Simulation summary

According to r²SCAN with spin–orbit coupling, Ca3TeSe2 (No. 164) has a conductivity-to-relaxation-time ratio (undoped, a direction, 900 K) of 0.00029 ×10¹⁸ per Ω m s and an intrinsic c-axis conductivity per unit relaxation time (σc/τ) at T = 900 K of 0.00018 ×10¹⁸ per Ω m s.

At the r²SCAN+rVV10 level, a random solid solution of Cr0.062Cd0.938Se (No. 186) shows a mean separation between nearest-neighbor cadmium and selenium atoms of 2.64 angstrom and a mean separation between nearest-neighbor chromium and selenium atoms of 2.52 angstrom.

According to r²SCAN+rVV10, Cmm2 V2MoO8(010) on F-43m InP(110), fit 3 has a work per unit area to separate the interface into two free surfaces of 1.01 J m⁻² and a shortest distance across the interface of 1.65 angstrom.

According to r²SCAN, Fe2Co2Ni2GaAl (No. 115) has an ε2 at 0.5 eV excluding the intraband (Drude) term of 13, an ε2 at 0.75 eV excluding the intraband (Drude) term of 3.7, an ε2 at 1 eV excluding the intraband (Drude) term of 1.6, an ε2 at 1.25 eV excluding the intraband (Drude) term of 5.4, an ε2 at 1.5 eV excluding the intraband (Drude) term of 12 and an ε2 at 2 eV excluding the intraband (Drude) term of 17.